Simulation summary

compound, symmetry, functional, result
Ba2IrCu, R3m, mBEEF, "volume of the conventional unit cell (hexagonal axes, 12 atoms) 427.0 Å³"
PdNiPt2Ge2Si2, "Pm, monoclinic", GGA-PBEsol, volume of the conventional unit cell 118.0 Å³; number of formula units Z 1